Simulation summary

## tetragonal Zr2TaPt (space group P4/mmm, No. 123)
DFT (r2SCAN) results
average Bader charge of Zr: 1.24 e
average Bader charge of Ta: -0.74 e
average Bader charge of Pt: -1.73 e

## Rb5AuI4 (space group I4/mmm), +1.5% biaxial strain in the (001) plane, other dimensions held
AM05 results
strain energy Es: 1.445 meV atom⁻¹
mean biaxial stress (tension positive): 0.312 GPa

## Cu6FeO8 (space group Fm-3m)
hybrid DFT (HSE06) results
maximum absolute local magnetic moment on Fe (atomic-sphere integration): 4.14 μ_B
maximum absolute local magnetic moment on Cu (atomic-sphere integration): 0.69 μ_B
maximum absolute local magnetic moment on O (atomic-sphere integration): 0.15 μ_B

## orthorhombic Tb4N2Te3 (space group Pnna, No. 52)
r2SCAN+rVV10 results
electron mass parallel to the a-axis: 0.81 mₑ
conduction-band effective mass along c: 1.3 mₑ
electron mass parallel to the b-axis: 1.9 mₑ

## CdTi2O5 (space group Cmcm)
SevenNet-0 (machine-learned potential) results
volume per atom: 15.2 Å³ per atom

## orthorhombic Cs4Ni3F10 (space group Cmce, No. 64)
r2SCAN+U results
hole effective mass along the a axis: 16 mₑ

## trigonal Na2GeTeO6 (space group P-31c, No. 163)
DFT (r2SCAN) results
highest longitudinal-optic (LO) polar mode frequency: 728 cm^-1

## hexagonal Ti6CoTe2 (space group P-62m, No. 189)
DFT (r2SCAN) results
reflectance at 450 nm: 51 %
reflectance at 550 nm: 48 %
reflectance at 633 nm: 55 %
reflectance at 650 nm: 56 %

## monoclinic Tl2ReF7 (space group C2/c, No. 15)
DFT (r2SCAN) results
Re–F nearest-neighbor distance: 1.93 Å
Tl–F nearest-neighbor distance: 2.71 Å

## amorphous Hf0.9Al0.1O1.95 on GaN
r2SCAN with hybrid band edges results
remark: a learned potential made the glass
ΔEv (GaN relative to Hf0.9Al0.1O1.95): 1.048 eV

## monoclinic Cr2GeTe3 (space group P21/m, No. 11)
r2SCAN+rVV10 results
decomposition energy (negative if stable): 31 meV atom⁻¹
density of states at the Fermi energy: 0.25 per eV per atom

## tetragonal BaLaAu2 (space group P4/mmm, No. 123)
DFT (r2SCAN) results
average Bader charge of Ba: 1.20 e
average Bader charge of La: 1.52 e
average Bader charge of Au: -1.36 e

## rhombohedral CaHgI2 (space group R-3m, No. 166), (11-20) slab, film 15.4 angstroms in thickness
DFT-PBEsol results
remark: doubtful: this method may have relaxed the cell to another structure than the given one
surface ionization potential (IP): 5.60 eV

## tetragonal NiPd6Cu (space group P4/mmm, No. 123)
DFT (r2SCAN) results
average Bader charge of Ni: 0.40 e
average Bader charge of Pd: -0.12 e
average Bader charge of Cu: 0.30 e

## CoIr2Al3 (space group P4/mmm)
DFT (r2SCAN) results
bulk modulus B: 228 GPa

## orthorhombic SrMg14MnO16 (space group Pmmm, No. 47)
r2SCAN+U results
splitting between the top valence band and the next same-spin band: 0.93 eV

## tetragonal La2Mn2O3Se2 (space group I4/mmm, No. 139), (100) slab, film 8.1 angstroms in thickness
hybrid DFT (HSE06) results
remark: not the ground state
WF: 3.42 eV

## trigonal ordered SiSe0.5S1.5 (space group P-3m1, No. 164)
rVV10 results
ΔEf: -0.51 eV/atom

## trigonal BaTaNbS6 (space group P3, No. 143)
r2SCAN+rVV10 results
bulk modulus B: 33 GPa

## tetragonal ordered CdGe0.5Si0.5P2 (space group I-4, No. 82)
SCAN+rVV10 results
remark: doubtful: it includes the strain energy of another functional's geometry
ΔEf: -0.20 eV/atom

## rhombohedral BaSrScSbO6 (space group R3, No. 146)
G0W0+BSE results
binding energy of the first direct exciton: 0.599 eV
index of refraction n at a wavelength of 589 nm accounting for electron-hole attraction: 1.991

## NiSi2 (space group Fm-3m)
DFT (r2SCAN) results
CIELAB lightness L*: 73
a*: -1
color parameter b*: -7
C*: 7

## triclinic Ba4HfN4 (space group P-1, No. 2)
DFT (r2SCAN) results
volume per atom: 22.3 Å³ per atom

## Y2Sc4InN7 (space group Imm2), neutral Sc vacancy (site 2 of 4), 28-atom cell
DFT (r2SCAN) results
average nearest-neighbor outward relaxation at the defect site: 0.160 Å
maximum host-atom displacement: 0.182 Å